DFT results

Compound	Symmetry	Functional	Result
In₃AlF₆	Fm3̄m	r²SCAN shifted to the HSE06 gap	direct absorption onset at α = 10 μm⁻¹ 3.48 eV; direct absorption coefficient at 589 nm 0.00 per μm; photovoltaic efficiency limit of a 0.5 μm film from direct optical transitions 1.9 %
CsPdF₃	Pm3̄m	r²SCAN shifted to the HSE06 gap	direct absorption onset at α = 10 μm⁻¹ 4.06 eV; direct absorption coefficient at 589 nm 0.00 per μm; photovoltaic efficiency limit of a 0.5 μm film from direct optical transitions 0.0 %
Ca₄Ta₆O₁₉	I23	r²SCAN shifted to the HSE06 gap	direct absorption onset at α = 10 μm⁻¹ 5.27 eV; direct absorption coefficient at 589 nm 0.00 per μm; photovoltaic efficiency limit of a 0.5 μm film from direct optical transitions 0.0 %
Fr2TlScBr6	Fm-3m	r²SCAN+rVV10 shifted to the HSE06 gap	direct absorption onset at α = 10 μm⁻¹ 4.78 eV; direct absorption coefficient at 589 nm 0.00 per μm; photovoltaic efficiency limit of a 0.5 μm film from direct optical transitions 0.0 %
Sr4Al6O12(SO4)	I-43m	r²SCAN shifted to the HSE06 gap	direct absorption onset at α = 10 μm⁻¹ 7.82 eV; direct absorption coefficient at 589 nm 0.00 per μm; photovoltaic efficiency limit of a 0.5 μm film from direct optical transitions 0.0 %
CsEuMnO₃	Cmcm	r²SCAN+U shifted to the HSE06 gap	direct absorption onset at α = 10 μm⁻¹ 1.67 eV; photovoltaic efficiency limit of a 0.5 μm film from direct optical transitions 26.3 %
C₉H₁₁N₃S₂	P1̄	r²SCAN+rVV10 shifted to the HSE06 gap	direct absorption onset at α = 10 μm⁻¹ 3.36 eV; direct absorption coefficient at 589 nm 0.00 per μm; photovoltaic efficiency limit of a 0.5 μm film from direct optical transitions 2.5 %
Ba2ScSbO6	Fm-3m	r²SCAN shifted to the HSE06 gap	direct absorption onset at α = 10 μm⁻¹ 6.39 eV; direct absorption coefficient at 589 nm 0.00 per μm; photovoltaic efficiency limit of a 0.5 μm film from direct optical transitions 0.0 %
rock salt lithium bromide	-	r²SCAN shifted to the HSE06 gap	direct absorption onset at α = 10 μm⁻¹ 6.89 eV; direct absorption coefficient at 589 nm 0.00 per μm; photovoltaic efficiency limit of a 0.5 μm film from direct optical transitions 0.0 %
Ra2LuBiO6	Fm-3m	r²SCAN shifted to the HSE06 gap	direct absorption onset at α = 10 μm⁻¹ 3.95 eV; direct absorption coefficient at 589 nm 0.00 per μm; photovoltaic efficiency limit of a 0.5 μm film from direct optical transitions 2.5 %